We ran PBEsol on orthorhombic RuMo3Si8 (space group Cmmm, No. 65) and found that its unit cell volume is 358.2 Å³, its number of formula units Z is 2 and its volume per atom is 14.92 Å³.